Formula; Space group; Method; evGW0 direct band gap [eV]
Rb2KH2(BH4); P3m1; evGW0 from PBE; 6.46
Mo3ZnS4; P1; evGW0 from PBE; 1.53